Simulation summary

compound & symmetry & method & remark & result \\
\hline
Pd6B & P2/c, monoclinic & DFT (r2SCAN) & - & total spin moment per formula unit 0.00 μB \\
TiCoY2O6 & R-3, rhombohedral & PBEsol+SOC & doubtful; another spin order may be lower & net moment per formula unit 1.84 μB \\
Al4NiRh5 & P4/mmm, tetragonal & r2SCAN+rVV10 & - & total spin moment 1.77 μB per formula unit \\
Bi2FeHf6 & P-62m, hexagonal & DFT (r2SCAN) & - & total magnetic moment per formula unit 0.00 μB \\
PbGe7O16 & Cmmm, orthorhombic & DFT (r2SCAN) & - & total spin moment 0.00 μB per formula unit \\
BaFe2N2 & Cmmm & DFT (r2SCAN) & - & net moment per formula unit 0.00 μB \\
GaFeLa2O6 & P4/mmm, tetragonal & HSEsol & doubtful; another spin order may be lower & magnetic moment 1.88 μB per formula unit \\
Li3Ca2C2N13 & C2/m, monoclinic & r2SCAN+rVV10 & - & total magnetic moment 0.00 μB per formula unit \\
Fe7LaO12 & Im-3, cubic & hybrid DFT (HSE06) & other calculations of this phase find no net moment & total spin moment per formula unit 13.0 μB \\
CuPdCoFe & Pmmm, orthorhombic & DFT (PBE) & another spin order may be lower & total spin moment per formula unit 4.92 μB \\
Ga2InCoO6 & C2/c, monoclinic & r2SCAN+U & - & magnetic moment per formula unit 0.00 μB \\
BaTiMnP2O & Pmmm & BEEF-vdW & another spin order may be lower & net magnetic moment 3.07 μB/formula unit \\